Task: estimate the HSE06 hybrid DFT result for La on Hf's site in HfO2 (Pca21).
Answer: FWHM at 300 K of the luminescence from electron capture by a centre of charge 0 0.81 eV

Task: estimate the r²SCAN+rVV10 with HSE06 band edges result for Ge on P's site in SrCaP2 (P-62m) (site 2e at 0 0 0.19).
Answer: 300 K emission peak width (FWHM) for capture of a VBM hole by the -1 charge state 0.26 eV

Task: estimate the r²SCAN with HSE06 band edges result for Ti vacancy in CaSc2TiO6 (R3).
Answer: FWHM at 300 K of the luminescence from electron capture by a centre of charge -3 0.63 eV